{"compound": "rhombohedral FeAsF6", "space_group": "R-3, no. 148", "method": "MACE-MPA-0 (machine-learned potential)", "remark": "not the ground state; doubtful: it relaxed to a cell whose proportions differ from the given one's by over 8%", "volume of the unit cell (hexagonal axes, Z = 3) [Å³]": 391.9}
{"compound": "monoclinic Al3BN4", "space_group": "Cm, no. 8", "method": "r2SCAN+rVV10", "volume of the unit cell [Å³]": 148.0, "number of atoms in the cell": 16}
{"compound": "cubic PbTe2", "space_group": "Pa-3, no. 205", "method": "BEEF-vdW", "volume of the unit cell [Å³]": 486.1, "number of formula units Z": 4}
{"compound": "monoclinic LaSbP2", "space_group": "Cm, no. 8", "method": "r2SCAN meta-GGA", "volume of the unit cell (Z = 2) [Å³]": 198.0}
{"compound": "orthorhombic Zr3TiO8", "space_group": "Cmmm, no. 65", "method": "DFT (PBEsol)", "volume of the unit cell [Å³]": 290.3, "number of formula units Z": 2}
{"compound": "tetragonal Li4TiS4", "space_group": "I-42m, no. 121", "method": "HSE12s", "volume of the unit cell [Å³]": 368.0, "number of formula units Z": 2}
{"compound": "NaZnAs", "space_group": "P63mc", "method": "DFT (PBEsol)", "volume of the unit cell [Å³]": 112.9, "number of formula units Z": 2, "volume per atom [Å³]": 18.81}
{"compound": "tetragonal Cu2InAlS4", "space_group": "I-42m, no. 121", "method": "r2SCAN meta-GGA", "volume of the unit cell (16 atoms) [Å³]": 315.0}
{"compound": "Li2Ba7Sn2P12O40", "space_group": "P-1", "method": "r2SCAN meta-GGA", "volume of the unit cell [Å³]": 919.2, "number of atoms in the cell": 63}
{"compound": "tetragonal Ca4Pt2FeNiN2", "space_group": "I4/mmm, no. 139", "method": "r2SCAN meta-GGA", "volume of the unit cell [Å³]": 350.9, "number of atoms in the cell": 20}
{"compound": "cubic Y3Sc2Ga3O12", "space_group": "Ia-3d, no. 230", "method": "DFT (PBEsol)", "volume of the unit cell [Å³]": 1923, "number of formula units Z": 8, "volume per atom [Å³]": 12.02}
{"compound": "rhombohedral PbZrO3", "space_group": "R-3, no. 148", "method": "HSE06 hybrid DFT", "remark": "doubtful: it relaxed to a cell whose proportions differ from the given one's by over 8%", "volume of the unit cell (hexagonal axes, 30 atoms) [Å³]": 587.3}